GGA-PBEsol run on yttrium silver germanide YAgGe (No. 189) finished: unit cell volume = 179.5 Å³, number of atoms in the cell = 9, volume per atom = 19.94 Å³
GGA-PBEsol run on rock-salt TiC (Fm-3m) finished: unit cell volume = 79.12 Å³, number of atoms in the cell = 8
HSE run on HfAs2O7 (No. 176) finished: unit cell volume = 347.6 Å³, number of atoms in the cell = 20
HSE run on barium calcium zinc germanide Ba3CaZn4Ge4 (No. 12) finished: unit cell volume (24 atoms) = 637.6 Å³
PET-OMAD-S+D3(BJ) (machine-learned potential) run on beryllium zinc cadmium telluride BeZn2CdTe4 (No. 111) finished: unit cell volume = 214.8 Å³, number of formula units Z = 1
PET-OMAD-S (machine-learned potential) run on zinc blende ZnS (No. 216) finished: unit cell volume (8 atoms) = 153.8 Å³
GGA-PBE run on YGa2 intermetallic (No. 191) finished: unit cell volume (Z = 1) = 63.66 Å³, volume per atom = 21.22 Å³
r²SCAN run on MgAg2 intermetallic (No. 63) finished: unit cell volume = 211.7 Å³, number of atoms in the cell = 12, volume per atom = 17.64 Å³
r2SCAN+rVV10 run on V3Ga intermetallic (No. 194) finished: unit cell volume (8 atoms) = 108.0 Å³
PET-OMAD-S (machine-learned potential) run on gallium aluminum arsenide Ga3AlAs4 (No. 160) finished: unit cell volume (hexagonal axes) = 546.5 Å³, number of formula units Z = 3
r2SCAN+rVV10 run on Ba2SrAgAsTe2 (P63/mmc) finished: unit cell volume (14 atoms) = 479.2 Å³
CHGNet 0.3.0 (machine-learned potential) run on rock salt GeC (No. 225) finished: unit cell volume (8 atoms) = 82.39 Å³
GGA-PBE run on Lu2GeSiO7 (Cm) finished: unit cell volume (22 atoms) = 291.0 Å³
rev-vdW-DF2 run on Pt2SSe3 (No. 6) finished: unit cell volume (6 atoms) = 119.8 Å³
r2SCAN+rVV10 run on orthorhombic K3SbS4 finished: unit cell volume (Z = 4) = 908.2 Å³
r2SCAN+SOC run on RhCu5 intermetallic (No. 65) finished: unit cell volume (Z = 2) = 142.9 Å³, volume per atom = 11.90 Å³
PET-MAD-S 1.6 (machine-learned potential) run on lanthanum osmium arsenide LaOs4As12 (No. 204) finished: unit cell volume = 635.3 Å³, number of atoms in the cell = 34
PET-OMat-S (machine-learned potential) run on NbRuAl2 intermetallic (No. 119) finished: unit cell volume = 123.0 Å³, number of atoms in the cell = 8
r2SCAN+rVV10 run on potassium gold sulfide KAuS (No. 63) finished: unit cell volume = 315.5 Å³, number of atoms in the cell = 12
r2SCAN+U run on calcium iron oxide Ca2FeO4 (No. 139) finished: unit cell volume = 166.2 Å³, number of atoms in the cell = 14
Stillinger-Weber (force field) run on Hg3ZnS2Se2 (No. 5) finished: unit cell volume = 403.3 Å³, number of formula units Z = 2, volume per atom = 25.21 Å³
r²SCAN run on NbAu intermetallic (No. 51) finished: unit cell volume (4 atoms) = 69.25 Å³, volume per atom = 17.31 Å³
HSE run on LiPd2 intermetallic (No. 227) finished: unit cell volume = 399.0 Å³, number of atoms in the cell = 24
GGA-PBEsol run on GaBa2SbO6 (No. 225) finished: unit cell volume = 520.0 Å³, number of atoms in the cell = 40